DFT results

r²SCAN+U+rVV10 predicts that monoclinic KPbMnBr5 (#15) has a magnetic moment per atom of 0.00 Bohr magnetons per atom. r2SCAN predicts that double perovskite Ca2ScSbO6 has an electron effective mass m_n* (density of states) of 0.81 m_e, an electron effective density of states (Nc) at 300 K of 1.8e+19 cm⁻³, a gap to the next-higher conduction band of 0.00 eV, a hole effective mass of 4.4 m_e, a m*_DOS,h of 7.2 m_e and an effective valence band density of states (300 K) of 4.9e+20 cm⁻³.